Simulation summary

* LaFe2Si (R3m): r²SCAN unit cell volume (hexagonal axes) 229.4 Å³, number of atoms in the cell 12, volume per atom 19.12 Å³